Formula	Theory	Remark	Allen-Feldman thermal conductivity (600 K) [W/(m K)]
amorphous Al67Hf17La16 oxynitride with 42% N	r2SCAN+rVV10	a learned potential made the glass; this method failed its lab check; its conductivities tend to be low	1.04